Computed values

δ-GeS2 (space group I41/acd), interstitial Ge by hybrid DFT (HSE06) (remark: further charges may be stable) => transition level (0/2+) above E_v 1.57 eV, transition level (0/2+) below E_c 1.79 eV
Rb2Ca2O3 (space group P21/c) by DFT (r2SCAN) => electron effective mass at 16° from the a axis 0.40 m_0, electron effective mass m_e* along the b direction 0.42 m_0, effective electron mass at 16° to the ab-plane normal 0.44 m_0